Calculated properties

## B₆Ni₃Y₂ [Cmmm]
DFT (r2SCAN) results
magnetization M: 0.05 μB per atom

## RbNaPbO3 [C2/c], (110) surface
DFT (r2SCAN) results
specific surface energy: 0.43 J m⁻²

## Ag₂CuO₆Pt₂ [C2/m]
r²SCAN+U results
average atomic basin volume of silver from Bader analysis: 24.0 Å³
average atomic basin volume of copper from Bader analysis: 9.1 Å³
average atomic basin volume of platinum from Bader analysis: 12.8 Å³
average atomic basin volume of oxygen from Bader analysis: 11.9 Å³

## gamma-BeLi₂O₄Si
DFT (r2SCAN) results
second-order elastic constant C11: 196 GPa
second-order elastic constant C12: 47.9 GPa
second-order elastic constant C13: 82.0 GPa
second-order elastic constant C22: 202 GPa
second-order elastic constant C23: 87.5 GPa
second-order elastic constant C33: 214 GPa